- rutile (titanium dioxide): PBEsol unit cell volume (6 atoms) 62.11 Å³
- SrCu3InS4 (space group Ama2): PET-OMat-S (machine-learned potential) unit cell volume (36 atoms) 739.2 Å³
- PdCo3GeSi3 (space group Pm): SevenNet-l3i5 (machine-learned potential) (remark: doubtful: it relaxed to a cell whose proportions differ from the given one's by over 8%) unit cell volume 103.5 Å³, number of formula units Z 1
- corundum-type Mg4Ta2O9: HSE06 unit cell volume (30 atoms) 322.8 Å³
- Au2Ag8InSn (space group Cm): PET-OMat-S (machine-learned potential) unit cell volume (24 atoms) 453.2 Å³, volume per atom 18.88 Å³
- Rb3VSe4 (space group I-42m): PET-OMat-S (machine-learned potential) unit cell volume (Z = 2) 718.7 Å³
- K2AcPu3O12 (space group C2/m): r2SCAN+U unit cell volume (Z = 2) 616.0 Å³, volume per atom 17.11 Å³
- BeZnS2 (space group P-4m2): PBEsol unit cell volume (Z = 1) 66.40 Å³
- Nb4Co4Sn3Pb (space group P-43m): PBEsol unit cell volume 206.7 Å³, number of formula units Z 1
- MgPb3SnS5 (space group R3m): B3LYP unit cell volume (hexagonal axes) 769.7 Å³, number of atoms in the cell 30, volume per atom 25.66 Å³
- Pd3CdTl2 (space group P6/mmm): HSE06 unit cell volume 128.8 Å³, number of formula units Z 1
- SrNBr (space group C2/m): r2SCAN unit cell volume (12 atoms) 311.8 Å³
- ScCuZnAsP (space group P3m1): r2SCAN unit cell volume 85.45 Å³, number of atoms in the cell 5, volume per atom 17.09 Å³
- marcasite-type RuTe2 (space group Pnnm): r2SCAN unit cell volume (6 atoms) 138.8 Å³
- BeCu2PbSe4 (space group Ama2): SevenNet-l3i5 (machine-learned potential) unit cell volume 737.7 Å³, number of formula units Z 4
- ZrSeS (space group P-4m2): PBEsol unit cell volume 573.4 Å³, number of formula units Z 8
- AlIn4GaP4As2 (space group Cm): GFN1-xTB (tight binding) unit cell volume (Z = 2) 595.3 Å³
- Ba2V2O5 (space group P4/mmm): PET-OMat-S (machine-learned potential) unit cell volume 134.9 Å³, number of atoms in the cell 9
- Be4Zn3CdSe8 (space group P1): PBEsol unit cell volume 319.6 Å³, number of atoms in the cell 16
- NaCrTiS4 (space group Pm): r2SCAN+rVV10 unit cell volume (7 atoms) 140.4 Å³
- K2NpO4 (space group I4/mmm): r2SCAN unit cell volume 243.5 Å³, number of atoms in the cell 14
- MgZnSn2O6 (space group Pmc2_1): SevenNet-l3i5+D3(BJ) (machine-learned potential) unit cell volume 224.1 Å³, number of atoms in the cell 20
- tetragonal SrZrO3 (space group I4/mcm): r2SCAN+D3(BJ)-ATM unit cell volume 276.6 Å³, number of formula units Z 4
- TaNbW2Te8 (space group P-6m2): LDA unit cell volume 295.6 Å³, number of formula units Z 1
- ZrTiPd2Cu2Al2 (space group P-4m2): PET-MAD-S 1.6 (machine-learned potential) unit cell volume 120.2 Å³, number of formula units Z 1
- Ti2Au2Al (space group I4/mmm): PBEsol unit cell volume 162.6 Å³, number of formula units Z 2
- PbBeZn2Te4 (space group P3m1): HSE06 unit cell volume (Z = 1) 245.8 Å³
- La3ZnO4 (space group P-43m): MACE-MPA-0 (machine-learned potential) unit cell volume 182.8 Å³, number of atoms in the cell 8, volume per atom 22.85 Å³
- magnesium metagermanate ilmenite: HSE06 unit cell volume (hexagonal axes) 289.9 Å³, number of atoms in the cell 30
- Cs3KAc4Cl16 (space group R-3m): PBEsol unit cell volume (hexagonal axes, 72 atoms) 2340 Å³
- RhPt2Ga2 (space group Cmmm): PBEsol unit cell volume 145.9 Å³, number of atoms in the cell 10
- PdAgSn4 (space group P4/mmm): HISS+SOC unit cell volume 143.1 Å³, number of atoms in the cell 6, volume per atom 23.86 Å³